Calculated properties

r2SCAN+rVV10 run on 1L-WSi2N4/1L-In2Se3-tet finished: binding energy between the layers = 16.06 meV/Å², vertical distance between the layers = 3.354 Å, interface dipole Δ = -0.114 eV
PBEsol run on Hf3MgN4 (Pm-3m, No. 221), +3.6% [001]/[110] shear strain (remark: without LO-TO splitting) finished: highest optical phonon frequency at Γ = 550 cm-1
r2SCAN shifted to the HSE06 gap run on MoBeN2 (P63mc, No. 186) finished: static refractive index n(0) = 3.22, high-frequency dielectric constant ε_∞ = 10.4, real part of the complex refractive index at 589 nm = 3.53, double refraction at long wavelengths = 0.551, Δn(589 nm) = 0.795, photon energy at which the direct absorption coefficient reaches 1 μm⁻¹ = 2.38 eV
r2SCAN+U run on CrHgF5 (C2/c, No. 15) finished: energy above the convex hull = 32 meV/atom, ρ_calc = 5.87 g/cm3, formation energy with SOC = -2.396 eV per atom
r2SCAN run on AlInAuCa (Amm2, No. 38) finished: modulus of rigidity = 41.8 GPa, Young's modulus of elasticity = 105 GPa, Poisson ratio = 0.25, ρ_calc = 7.24 g/cm3, bulk modulus B = 68.9 GPa, universal elastic anisotropy (A_U) = 0.47
GW (G0W0 from r2SCAN) run on Pb5SnSSe5 (P1), neutral S-on-Se antisite (site 3 of 5), 36-atom cell finished: calculated widest DOS gap near the Fermi level E_F = 0.524 eV, calculated gap between the highest occupied and lowest unoccupied levels = 0.524 eV
r2SCAN run on Ir4SrSi2 (P42/mnm, No. 136) finished: Im ε_inter at ħω = 0.5 eV = 36, Im ε_inter at ħω = 0.75 eV = 23, Im ε_inter at ħω = 1 eV = 24, Im ε_inter at ħω = 1.25 eV = 24, Im ε_inter at ħω = 1.5 eV = 21, Im ε_inter at ħω = 2 eV = 21
r2SCAN run on ZnCaP2O7 (P21/c, No. 14) finished: V/N = 12.0 Å3/atom
r2SCAN+rVV10 run on K2Pb2O3 (I213) finished: ρ_calc = 6.17 g/cm3, energy relative to competing phases = -56 meV/atom, E_coh per atom = 3.82 eV per atom [measured: density = 5.98 g/cm³ (cubic)]
r2SCAN run on Sr3Ir4Ga2 (C2/m) finished: ε′(633 nm) = 3.3, dielectric loss factor ε″ at 633 nm wavelength = 15
r2SCAN+U+rVV10 run on MnCu2PbCl8 (P-1, No. 2) finished: density of states at the Fermi level with spin-orbit coupling = 0.28 per eV per atom
r2SCAN run on Y3Co2Ge4 (C2/m), (010) surface, ending in Y3Co2Ge4 over Y3Co2Ge4 finished: surface formation energy = 1.46 J/m^2